- Mg2Al2S2Se3 [P-3m1]: HSE06+D3 softest optical mode frequency at q = 0 (negative if unstable) 37.24 cm⁻¹
- RbIO3 [Pmn21], on the lattice of CsIO3: DFT-r2SCAN softest optical mode frequency at q = 0 (negative if unstable) -32.41 cm⁻¹
- Ag2AuIn [F-43m]: PET-MAD-S 1.6 (machine-learned potential) softest optical mode frequency at q = 0 (negative if unstable) 79.65 cm⁻¹
- CdBe3S3Se [Pmm2], +3% uniaxial strain along [100]: MACE-MPA-0 (machine-learned potential) softest optical mode frequency at q = 0 (negative if unstable) 69.12 cm⁻¹
- Ga3AlP3Sb [Amm2]: DFT-HSE06 softest optical mode frequency at q = 0 (negative if unstable) 58.29 cm⁻¹
- MgCdZn2Se4 [R3m], on the lattice of MgCdZn2S4: DFT-r2SCAN softest optical mode frequency at q = 0 (negative if unstable) 10.00 cm⁻¹, direction-averaged optical dielectric constant 5.823, directionally averaged long-wavelength refractive index 2.413
- ordered Cd0.5Zn0.5Se0.75Te0.25 [No. 5]: PET-MAD-S 1.6 (machine-learned potential) softest optical mode frequency at q = 0 (negative if unstable) 50.47 cm⁻¹
- Sc3Se2S2 [C2/m], +2% biaxial strain in the (001) plane: DFT-r2SCAN softest optical mode frequency at q = 0 (negative if unstable) 101.7 cm⁻¹
- TiPt6Pd [P4/mmm], at 15 GPa: HISS softest optical mode frequency at q = 0 (negative if unstable) 97.27 cm⁻¹
- GeH3Br [No. 36]: rVV10 softest optical mode frequency at q = 0 (negative if unstable) 43.39 cm⁻¹
- HfMnAu4 [P4/mmm], at 8 GPa: DFT-PBEsol softest optical mode frequency at q = 0 (negative if unstable) 64.30 cm⁻¹
- ordered Hf0.75Ti0.25S0.5Se1.5 [No. 156]: MACE-MPA-0+D3(BJ) (machine-learned potential) softest optical mode frequency at q = 0 (negative if unstable) 13.37 cm⁻¹
- ordered InP0.875As0.125 [No. 160]: DFT-r2SCAN softest optical mode frequency at q = 0 (negative if unstable) 26.98 cm⁻¹, average κ_L at 300 K 35.71 W/(m·K), lattice contribution to the thermal conductivity normal to the c axis at 300 K 37.14 W/(m·K), lattice thermal conductivity in the c direction at 300 K 32.85 W/(m·K), directionally averaged lattice thermal conductivity at 300 K without isotope scattering 35.89 W/(m·K)
- ordered Ga0.5Al0.5P0.375As0.625 [No. 8], on the lattice of In4Al4P3As5: MACE-MPA-0 (machine-learned potential) softest optical mode frequency at q = 0 (negative if unstable) 58.66 cm⁻¹
- MoCuAl4 [No. 166]: DFT-PBEsol softest optical mode frequency at q = 0 (negative if unstable) 146.4 cm⁻¹
- Mg2BN2Cl [C2/c]: DFT-HSE06 softest optical mode frequency at q = 0 (negative if unstable) 64.12 cm⁻¹
- KGaPo2 [No. 140]: DFT-r2SCAN softest optical mode frequency at q = 0 (negative if unstable) 44.83 cm⁻¹
- In3BN3P [No. 156], -1% biaxial strain in the (11-20) plane: DFT-PBEsol softest optical mode frequency at q = 0 (negative if unstable) 55.31 cm⁻¹
- α-TiAu: DFT-r2SCAN softest optical mode frequency at q = 0 (negative if unstable) 100.4 cm⁻¹
- Bi2S2Se [No. 166], +1.6% uniaxial strain along [1-100]: HSE06+D3(BJ) softest optical mode frequency at q = 0 (negative if unstable) 45.13 cm⁻¹
- Li4OBr2 [No. 139], +2.25% uniaxial strain along [110]: DFT-r2SCAN softest optical mode frequency at q = 0 (negative if unstable) 82.79 cm⁻¹
- ordered In0.25Al0.75Sb [No. 156], +3% biaxial strain in the (11-20) plane: DFT-HSE06 softest optical mode frequency at q = 0 (negative if unstable) 37.13 cm⁻¹
- ordered AgInS0.5Te1.5 [No. 5], at 1.5 GPa: DFT (LDA) softest optical mode frequency at q = 0 (negative if unstable) 24.19 cm⁻¹
- Ti2PdNi3Al2 [P-4m2]: DFT-PBEsol softest optical mode frequency at q = 0 (negative if unstable) 67.73 cm⁻¹
- moganite (silica), +0.5% biaxial strain in the (010) plane: DFT-PBEsol softest optical mode frequency at q = 0 (negative if unstable) 55.34 cm⁻¹, direction-averaged optical dielectric constant 2.449, directionally averaged long-wavelength refractive index 1.565; vs lab value: unstrained SiO2 (phase not stated): electronic permittivity 2.3 (from n squared); unstrained SiO2 (quartz, P3121): refractive index 1.542 (red light)
- NbWSe2Te2 [No. 187]: optB88-vdW softest optical mode frequency at q = 0 (negative if unstable) 20.64 cm⁻¹
- LaCuBi2 [P4/nmm]: DFT-r2SCAN softest optical mode frequency at q = 0 (negative if unstable) 18.44 cm⁻¹
- ordered Sn0.25Si0.75 [No. 115], at 2 GPa: DFT-r2SCAN softest optical mode frequency at q = 0 (negative if unstable) 102.7 cm⁻¹, average κ_L at 300 K 63.88 W/(m·K), lattice contribution to the thermal conductivity normal to the c axis at 300 K 70.56 W/(m·K), lattice thermal conductivity in the c direction at 300 K 50.50 W/(m·K), directionally averaged lattice thermal conductivity at 300 K without isotope scattering 71.91 W/(m·K)
- AuAl3P4 [P3m1]: DFT-HSE06 softest optical mode frequency at q = 0 (negative if unstable) 51.20 cm⁻¹
- Sn4Si3C [No. 156], +2.25% biaxial strain in the (0001) plane: MACE-MPA-0 (machine-learned potential) softest optical mode frequency at q = 0 (negative if unstable) 43.52 cm⁻¹
- HfIrGe [No. 186]: PET-OMat-S (machine-learned potential) softest optical mode frequency at q = 0 (negative if unstable) 71.62 cm⁻¹
- double perovskite Ba2CdWO6 [No. 225]: DFT-PBEsol softest optical mode frequency at q = 0 (negative if unstable) -102.7 cm⁻¹, direction-averaged optical dielectric constant 4.879, directionally averaged long-wavelength refractive index 2.209, birefringence Δn (n_e − n_o) 0.000